- F in I4/m, No. 87, at 8 GPa: HSE06+D3(BJ) calculated band-gap energy 5.66 eV
- tungsten germanide WGe in P2$_{1}$3, No. 198, under uniaxial strain of -4.5% in the [111] direction: hybrid DFT (HSE06) calculated band-gap energy 0.00 eV